DFT results

According to r2SCAN+rVV10, La3YTe6 (R-3) has a field gradient Vzz (La) of -7.83 ×10²¹ V/m², a field gradient's asymmetry (La) of 0.05, a quadrupole coupling size (La) of 39.0 MHz and a highest NQR line (La) of 8.35 MHz. According to DFT (r2SCAN), Ba3InGaSn2(011) (Imm2) (outermost layer Ba, subsurface Ba and Sn) has a work function of 2.35 eV. At the hybrid DFT (HSE06) level, the point defect N_O in double perovskite Sr2InTaO6 (at (0.26, 0.71, 0.04) on a 4e lattice site) shows a transition level above valence band (+3/+2) of 0.94 eV, a transition level below conduction band (+3/+2) of 4.91 eV, a transition level above valence band (+2/0) of 1.84 eV, a transition level below conduction band (+2/0) of 4.00 eV, a transition level above valence band (0/-1) of 2.03 eV and a transition level below conduction band (0/-1) of 3.81 eV. At the hybrid DFT (HSE06) level, Ba2GaSbO6 (Fm-3m) shows a bulk modulus of 159 GPa. According to r2SCAN+rVV10, C3H18ClLaNO13P3 (Cc) has an electrons per atom (filled shells, La 4f) of 0.2, a band centre from the valence band top (filled shells, La 4f) of -2.05 eV, an electrons per atom (filled shells, C 2p) of 3.2, a band centre from the valence band top (filled shells, C 2p) of -4.37 eV, an electrons per atom (filled shells, P 3p) of 1.3 and a band centre from the valence band top (filled shells, P 3p) of -4.77 eV. At the r2SCAN+rVV10 level, rhenium ditelluride (P-1) shows an energy of formation of -0.11 eV per atom. At the DFT (PBEsol) level, Hf2Al (I4/mcm) shows a bulk modulus of 115 GPa. According to DFT (r2SCAN), Ba3GeO5 (P-43m) has a calculated least direct gap of 2.91 eV. At the DFT (r2SCAN) level, HfRuRhZn (Pmmm) shows a states at the Fermi level per eV per atom of its element (Hf 5d) of 0.35, a states at the Fermi level per eV per atom of its element (Ru 4d) of 0.71, a states at the Fermi level per eV per atom of its element (Rh 4d) of 0.33 and a states at the Fermi level per eV per atom of its element (Zn 3d) of 0.020. At the hybrid DFT (HSE06) level, S on O's site in KPO3 (P21/c) (site 4e at 0.27 0.55 0.03) shows a transition level above valence band (+2/0) of 1.46 eV and a transition level below conduction band (+2/0) of 5.58 eV. According to hybrid DFT (HSE06), Y on Si's site in amorphous Si4O5N2 (mean over sites) (remark: this method failed its lab check in oxides; a learned potential made the glass; HSE06 spreads holes too much in silica) has a transition level above valence band (0/-1) of 1.45 eV and a transition level below conduction band (0/-1) of 4.00 eV. At the DFT (r2SCAN) level, Fr2NaGa3F12 (R-3m) shows an energy above hull of 0.0 meV/atom, a density of 5.25 g/cm³ and a formation energy with spin-orbit coupling of -3.019 eV/atom. According to r2SCAN with HSE06 band edges, Mg on Li's site in Li5ReO6 (C2/m) (site 4g at 0 0.32 0, in the growth that favours it most) (remark: further charges may be stable; Its formation energy is below zero at every Fermi level, so either the crystal takes up this defect in bulk, or a competing phase that would limit it isn't listed) has a formation energy with Fermi level at valence band top (charge +1) of -3.13 eV and a formation energy with Fermi level at valence band top (charge 0) of -0.46 eV. According to r2SCAN+rVV10, Cu2MnAlTe4 (I-42m) has a vibrational free energy (50 K) of 25 meV/atom, a vibrational free energy (100 K) of 19 meV/atom, a vibrational free energy (200 K) of -6 meV/atom, a vibrational free energy (298 K) of -42 meV/atom, a vibrational free energy (600 K) of -195 meV/atom and a vibrational free energy (1000 K) of -458 meV/atom. According to r2SCAN+rVV10 with HSE06 band edges, monoclinic ZnV2O6(201) with a hexagonal MoTe2(0001) overlayer has a valence offset (film less substrate) of 2.87 eV and a conduction offset (film less substrate) of 0.492 eV. At the HSE06 + SOC level, In0.375Ga0.625As0.0625Sb0.9375/In0.4375Al0.5625As0.6875Sb0.3125 on In0.125Al0.875Sb(001) shows an electron barrier from the first layer into the second of 0.123 eV, a hole barrier from the first layer into the second of 0.429 eV, a calculated first layer's gap of 0.246 eV and a calculated second layer's gap of 0.799 eV.